Simulation summary

We ran r²SCAN on Ir-193 Moessbauer spectrometry of tetragonal Ni₆IrZn (space group P4/mmm, tetragonal) and found that its isomer shift against Ir metal (Ir) is 0.88 mm/s. We ran HSE06 + SOC on hexagonal antiperovskite Ba₃SbN and found that its undoped Seebeck coefficient (900 K) is 50 μV/K. We ran r²SCAN on trigonal V₈Al₄CN₃ (space group P3̄m1, trigonal) and found that its volume is 11.7 Å³/atom. We ran r²SCAN on Ti4CN3 (space group R-3m) and found that its resistivity times mean free path along worst axis is 10.2 ×10⁻¹⁶ Ω m². When monoclinic AcTaO₄ (space group C2/c, monoclinic) is calculated with r²SCAN+rVV10, the density is 8.93 g/cm³ and the cohesive energy is 7.48 eV/atom. When the monoclinic BiScO₄(101) surface (space group P2/c, monoclinic) is calculated with HSE06, as a correction to r²SCAN+rVV10 (remark: about 1.3 eV less on a face of like energy), the surface ionisation energy by HSE06 is 8.00 eV and the surface electron affinity by HSE06 is 5.40 eV. When β-Ga2Se3 (space group Cc) is calculated with r²SCAN, the largest Pockels coefficient is 8.12 pm/V, the largest n3r is 155 pm/V and the largest n3r over the permittivity along the field is 13.4 pm/V. We ran OFR2 on Si5C (space group I-4m2) (+1.5% biaxial strain in the (001) plane) and found that its volume is 16.7 Å³/atom. We ran GGA-PBEsol on YAuO2 (space group R-3m) and found that its lowest optical phonon at the zone centre (negative if imaginary) is 95.14 cm⁻¹, its mean electronic relative permittivity is 5.701, its onset of strong absorption (10 per μm) is 2.677 eV, its reflectance at 589 nm is 21.95 %, its refractive index at 589 nm is 2.763 and its extinction coefficient at 589 nm is 0.000. When the orthorhombic calcium metaniobate(100) surface (space group Pbcn, orthorhombic) (O termination above Nb, from the bulk band edges) is calculated with HSE, the surface ionization energy is 9.00 eV. When NaCoZr2F11 (space group C2/m) is calculated with r²SCAN+U, the mean Bader basin volume (Na) is 8.3 Å³, the mean Bader basin volume (Co) is 9.4 Å³, the mean Bader basin volume (Zr) is 9.5 Å³ and the mean Bader basin volume (F) is 15.8 Å³. We ran r²SCAN with HSE06 band edges on N on the Al site (NAl) in monoclinic ordered In₀.₁₂₅Al₀.₈₇₅N (space group Cm, monoclinic) (4b position, fractional coordinates 0.34, 0.25, 0.18) (remark: further charges may be stable) and found that its transition level above valence band (-1/-2) is 4.00 eV and its transition level below conduction band (-1/-2) is 0.53 eV. We ran r²SCAN on monoclinic Gd₂Re₂Si₂B (space group C2/m, monoclinic) and found that its mean Bader charge (Gd) is 1.58 e, its mean Bader charge (Re) is -0.52 e, its mean Bader charge (Si) is -0.60 e and its mean Bader charge (B) is -0.91 e. When orthorhombic MnIr₂O₅ (space group Pmn2₁, orthorhombic) is calculated with r²SCAN+U, the density is 9.98 g/cm³, the energy above competing phases is 66 meV/atom and the states at Fermi level is 0.35 per eV per atom. We ran r²SCAN on monoclinic Li₃CrPu₂S₆ (space group C2/m, monoclinic) and found that its electrons per atom (filled shells, Cr 3d) is 4.6, its band centre from the valence band top (filled shells, Cr 3d) is -2.74 eV, its electrons per atom (filled shells, Pu 6d) is 2.1, its electrons per atom (filled shells, Pu 5f) is 5.3, its band centre from the valence band top (filled shells, Pu 5f) is -0.71 eV and its electrons per atom (filled shells, S 3p) is 4.8. We ran DFT-LDA on Bi-site Mo (MoBi) in trigonal Pt₂Bi₃Te (space group P3̄, trigonal) (1 out of 18) and found that its density of states within about 0.4 eV of the Fermi level is 0.502 states/eV per atom. When orthorhombic BaVSSe₂ (space group Amm2, orthorhombic) (treated as non-magnetic) is calculated with vdW-DF-cx (remark: doubtful: it includes the strain energy of another functional's geometry), the energy relative to the ferromagnetic start is 39.56 meV per V atom. We ran r²SCAN on MgCuSi (space group Imm2) and found that its states at the Fermi level per eV per atom of its element (Cu 3d) is 0.058 and its states at the Fermi level per eV per atom of its element (Si 3p) is 0.27. When tetragonal Sr₂Mg₃AgSn₄ (space group P4̄m2, tetragonal) is calculated with r²SCAN, the states at Fermi level with spin-orbit coupling is 0.28 per eV per atom. We ran r²SCAN on monoclinic Sc₆Si₂Se₃S (space group C2/m, monoclinic) and found that its states at the Fermi level per eV per atom of its element (Sc 3d) is 0.55, its states at the Fermi level per eV per atom of its element (Si 3p) is 0.094, its states at the Fermi level per eV per atom of its element (Se 4p) is 0.061 and its states at the Fermi level per eV per atom of its element (S 3p) is 0.042. When Rb on the Y site (RbY) in rhombohedral RbYO₂ (space group R3̄m, rhombohedral) is calculated with r²SCAN with HSE06 band edges (remark: further charges may be stable), the unpaired electrons (charge -1) is 1 and the unpaired electrons (charge -2) is 0.00. When tetragonal MgHf₂Ni₉ (space group P4/mmm, tetragonal) (+2.4% biaxial strain in (001), no Poisson relaxation) is calculated with GGA-PBEsol (remark: doubtful), the energy relative to the unstrained cell is 16.16 meV/atom. When monoclinic K₅NpO₅ (space group C2, monoclinic) is calculated with r²SCAN shifted to the HSE06 gap, the refractive index at long wavelengths is 1.73, the electronic permittivity is 3.01, the refractive index at 589 nm is 1.85, the birefringence at long wavelengths is 0.049, the birefringence at 589 nm is 0.165 and the onset of direct absorption at 1 per μm is 2.14 eV. When As on Si's site in Ag4SiO4 (space group P42/n) (in equilibrium with the phases into which the crystal would decompose) is calculated with r²SCAN with HSE06 band edges, the formation energy with Fermi level at valence band top (charge 0) is 1.50 eV and the formation energy with Fermi level at valence band top (charge -1) is 3.59 eV.